compound  symmetry  functional  remark  formation energy [eV/atom]
monoclinic Pt₁₀TaHf  C2/m  GGA-PBEsol  -  -0.64
LaAlRu2O6  R3  HSE  doubtful: it includes the strain energy of another functional's geometry  -2.09